formula, space group, case, theory, result
BeTe, F-43m, -, "PBEsol, with HSE06's band energies", "acoustic phonon contribution to electron resistivity (to the nearest 5%) 40 %; electron momentum relaxation time 120 fs; electron mobility μe along the most favorable axis, from full electron–phonon matrix elements 600 cm² V⁻¹ s⁻¹; thermopower magnitude at an electron density of 10¹⁸ cm⁻³ from the same model 420 uV/K; electron density-of-states effective mass (HSE06) 0.92 m₀; percentage of hole resistivity due to acoustic phonon scattering (rounded to the nearest 5%) 35 %"
CdI2-type SiS2, -, carriers: electrons, "PBEsol, with HSE06's band energies", acoustic phonon contribution to electron resistivity (to the nearest 5%) 25 %; electron density-of-states effective mass (HSE06) 2.38 m₀